First-principles data

compound & space group & method & shortest distance from O to its first shell of neighbours [Å] & longest distance from O to its first shell of neighbours [Å] \\
\hline
beta-Zn2V2O7 & C2/m & HSE06 & 1.674 & 1.745 \\